DFT results

crystal & space group & functional & volume of the unit cell (Z = 1) [Å³] \\
\hline
TiTaNbN3 & P3m1 & PET-OMat-S (machine-learned potential) & 63.00 \\